Computed values

An interstitial K atom in cubic ordered Mg0.75Zn0.25Te in No. 215 was studied in r²SCAN+rVV10, where its voltage for one added K atom equals -0.89 V and its volume that one added K atom takes up equals 32.7 Å³.